DFT results

DFT (r2SCAN) run on Al2NbO5 (P-1) finished: magnetic moment = 0.00 μB per atom
DFT (r2SCAN) run on Na2AgCuF6 (P21/c) finished: magnetic moment = 0.00 μB per atom
r²SCAN+U run on NaV2O5 (Pmn21, orthorhombic) finished: magnetic moment = 0.00 μB per atom
DFT (r2SCAN) run on Mg2CrPd8 (C2/m, monoclinic) finished: magnetic moment = 0.00 μB per atom
DFT (r2SCAN) run on ZrCu (Cm, monoclinic) finished: magnetic moment = 0.04 μB per atom
r²SCAN+rVV10 run on Cs10Mg7Zn3As10 (P-4m2, tetragonal) finished: magnetic moment = 0.00 μB per atom
DFT (r2SCAN) run on Sc6CoAg2 (Amm2) finished: magnetic moment = 0.22 μB per atom
DFT (r2SCAN) run on Zr2MnRu5Si2 (P4/mbm) finished: magnetic moment = 0.00 μB per atom